Calculated properties

r2SCAN predicts that cubic Ti6Ir7Al16 in Fm-3m, No. 225 (remark: In frozen waves, with the same functional and other k-points, the mode nearest to the one at 84i cm⁻¹ lies at 71i, so that frequency is doubtful) has a K0 of 166 GPa.